First-principles data

1. La6Ge2Sb3Te (C2/m, #12): r2SCAN+rVV10 elastic stiffness C44 55.8 GPa, elastic stiffness C55 23.8 GPa, elastic stiffness C66 19.3 GPa, elastic stiffness C15 16.2 GPa, elastic stiffness C25 -9.9 GPa, elastic stiffness C35 -7.3 GPa